Calculated properties

Calculations on GePbTe₆ (space group P4/mmm) with SG4 yield a volume of the unit cell (Z = 1) of 241.3 Å³ and a volume per atom of 30.16 Å³.

Calculations on Ge₂Si₅Sn (space group R3m) with GFN1-xTB (tight binding) yield a cell volume (hexagonal axes) of 566.4 Å³ and a number of formula units Z of 3.

Calculations on MgZnO2 (space group P3m1) with DFT (PBE) yield a unit cell volume of 49.03 Å³ and a number of atoms in the cell of 4.

Calculations on CaNi8Zn11Ge4 (space group Imm2) with r²SCAN+rVV10 yield a volume of the unit cell (48 atoms) of 640.8 Å³.

Calculations on the strontium palladium sulfide SrPd₂S₃ (space group P4₁2₁2) with DFT (r2SCAN) yield a unit cell volume of 553.4 Å³, a number of atoms in the cell of 24 and a volume per atom of 23.06 Å³.

Calculations on the osmium ruthenium phosphide OsRuP₄ (space group P2₁/c) with PET-OMat-S (machine-learned potential) yield a unit cell volume of 178.3 Å³ and a number of atoms in the cell of 12.

Calculations on CNb₂P MAX phase with BLYP yield a volume of the unit cell (Z = 2) of 114.4 Å³.

Calculations on BeZn3SSe3 (space group Cm) with DFT (r2SCAN) yield a conventional cell volume (16 atoms) of 327.9 Å³.

With DFT (PBEsol), we obtain for the sodium gold selenide NaAuSe (space group P6₃/mmc) a unit cell volume (Z = 2) of 135.6 Å³ and a volume per atom of 22.60 Å³.

Calculations on Al₂In₃P₄Sb (space group Imm2) with DFT (PBEsol) yield a volume of the unit cell of 497.6 Å³, a number of atoms in the cell of 20 and a volume per atom of 24.88 Å³.

With HSE06+D3, we obtain for C₂CuN₃ (space group Cmcm) a unit cell volume of 354.6 Å³ and a number of formula units Z of 4.

With PET-OMAD-S (machine-learned potential), we obtain for Ga₅Sn₂ intermetallic (space group C2/m) a unit cell volume of 287.0 Å³, a number of atoms in the cell of 14 and a volume per atom of 20.50 Å³.